Q: What does DFT-PBEsol give for TaNb3Ru6 (space group Amm2)?
A: The volume of the conventional unit cell (20 atoms) is 305.9 Å³ and the volume per atom is 15.30 Å³.

Q: What does hybrid DFT (HSE06) give for AuCuSn (space group I4mm)?
A: The conventional cell volume is 108.6 Å³ and the number of atoms in the cell is 6.

Task: estimate the r2SCAN+rVV10 result for RuNbO5 (space group Cc).
Answer: unit-cell volume (Z = 4) 314.7 Å³ and volume per atom 11.24 Å³

Task: estimate the HSEsol result for CsNaS (space group P4/nmm).
Answer: unit cell volume 175.2 Å³ and number of formula units Z 2